Simulation summary

At the TM level, MgHfPtZn (P4_2/mmc, no. 131) (remark: doubtful: it includes the strain energy of another functional's geometry) shows an energy relative to the ordered F-43m structure of 30.12 meV/atom.